Computed values

| Formula | System | Functional | E_vac − E_VBM [eV] |
|---|---|---|---|
| franklinite (Fe2ZnO4) | (110) facet, terminated by a half layer of O over a half layer of Fe, a half layer of O and ZnFeO2, from the bulk band edges | r2SCAN+U | 6.5 |